Computed values

Formula; Symmetry; Theory; Remark; Result
Fe2Pd6Cu; No. 162; r2SCAN; -; magnetic moment 8.30 μB per formula unit
CaRh2O6; No. 162; LDA; -; net magnetic moment 0.00 μB/formula unit
NaErSe2; No. 166; PBEsol+SOC; other calculations of this phase find no net moment; total spin moment 2.77 μB per formula unit
VCo2; Immm; PBEsol; another spin order may be lower; magnetic moment 1.28 μB per formula unit
Co2TcO4; No. 44; r2SCAN+U; -; magnetic moment 0.00 μB/formula unit
YScCo2Al; No. 44; r2SCAN; -; magnetic moment 0.00 μB per formula unit
CsCu2VTe4; No. 40; r2SCANh; -; total spin moment 0.00 μB per formula unit
MnFe2PdNi2; No. 99; PBEsol; another spin order may be lower; net moment per formula unit 10.60 μB
Rb2Mn3Ge5O14; No. 1; PBE+U; another spin order may be lower; magnetic moment 4.99 μB/formula unit
BaVS3 (barium vanadium sulfide); No. 221; LDA; doubtful; magnetic moment 0.33 μB per formula unit
Sc2Ti3O9; No. 12; r2SCAN+rVV10; -; magnetic moment 0.00 μB/formula unit
Ca2MnO4 (dicalcium manganate); No. 139; r2SCAN; -; magnetic moment 0.00 μB per formula unit
Fe5Co2Pd; No. 119; r2SCAN; another spin order may be lower; magnetic moment 17.85 μB/formula unit
orthorhombic lithium copper vanadate; -; LDA; in its own antiferromagnetic order; total spin moment 0.00 μB/formula unit
HoSH; No. 187; LDA; another spin order may be lower; net magnetic moment 3.96 μB per formula unit
Ca3MoO6; No. 148; r2SCAN; -; net magnetic moment 0.00 μB per formula unit